When CuAs2O4 in P42/mbc is calculated with RPBE (remark: it relaxed far from the starting structure), the unit cell volume is 641.5 Å³ and the number of formula units Z is 4.
When RbTlCr2O8 in No. 12 is calculated with r2SCAN+rVV10, the volume of the unit cell is 393.1 Å³, the number of formula units Z is 2 and the volume per atom is 16.38 Å³.
We ran DFT-r2SCAN on Ni2AgSn in No. 194 and found that its unit cell volume (8 atoms) is 121.2 Å³ and its volume per atom is 15.15 Å³.
When MnFe4PtNi2 in No. 8 is calculated with PET-OMat-S (machine-learned potential), the cell volume (16 atoms) is 199.5 Å³ and the volume per atom is 12.47 Å³.
We ran DFT (LDA) on YAsO2F2 in No. 115 and found that its unit cell volume (6 atoms) is 71.42 Å³ and its volume per atom is 11.90 Å³.
We ran MACE-MPA-0 (machine-learned potential) on titanium nickelide in No. 71 and found that its unit-cell volume (12 atoms) is 167.4 Å³ and its volume per atom is 13.95 Å³.
When Ti2WSn in No. 63 is calculated with DFT-PBEsol, the cell volume (Z = 4) is 267.7 Å³.
We ran DFT (LDA) on YBiSe2F2 in No. 6 and found that its cell volume (6 atoms) is 116.2 Å³.
We ran rigid-ion Morse (force field) on GdCuO2 in No. 194 (remark: doubtful: it relaxed to a cell whose proportions differ from the given one's by over 8%) and found that its unit cell volume is 126.7 Å³ and its number of formula units Z is 2.
When Ga2BN2P in No. 44 is calculated with DFT-r2SCAN, the unit cell volume is 139.2 Å³ and the number of atoms in the cell is 12.
When TiPdSi2 in No. 26 is calculated with PET-OMat-S (machine-learned potential), the unit cell volume is 119.6 Å³ and the number of atoms in the cell is 8.
When MgZn6Ga2 in No. 71 is calculated with SevenNet-0 (machine-learned potential), the cell volume V is 305.2 Å³, the number of formula units Z is 2 and the volume per atom is 16.95 Å³.
We ran DFT-r2SCAN on GeTiO4 in No. 65 and found that its volume of the unit cell is 119.1 Å³ and its number of atoms in the cell is 12.
We ran PET-OMat-S (machine-learned potential) on TaCu5 in No. 12 and found that its unit cell volume is 156.4 Å³ and its number of atoms in the cell is 12.
When MgNi4O8 in No. 166 is calculated with MACE-MPA-0 (machine-learned potential), the cell volume (hexagonal axes, 39 atoms) is 403.8 Å³.
When Sr2NiSi2 in No. 12 is calculated with DFT-r2SCAN, the volume of the conventional unit cell (Z = 4) is 466.4 Å³.